compound	space group	functional	result
Ni₅Fe₂Zr₂	C2/m	DFT-r2SCAN	conventional cell volume (36 atoms) 471.2 Å³
Cu₃Ir	Fm3̄m	DFT-PBE	conventional cell volume (Z = 4) 204.0 Å³; volume per atom 12.75 Å³
AlBAs2	Amm2	DFT (LDA)	unit cell volume 417.5 Å³; number of formula units Z 6
KTlGeCl5Br	Imm2	rev-vdW-DF2	cell volume V 482.2 Å³; number of atoms in the cell 18
Ru₁₀CrNb₅B₄	P4/m	DFT-r2SCAN	unit cell volume (Z = 1) 260.2 Å³
ZnHfIn	I4mm	OFR2	unit-cell volume 113.3 Å³; number of formula units Z 2
NpIn₂SrF₈	Pmmm	r2SCAN+U	cell volume V (12 atoms) 212.3 Å³; volume per atom 17.69 Å³
VFeO₄	Cmmm	PET-OMat-S (machine-learned potential)	cell volume (12 atoms) 125.9 Å³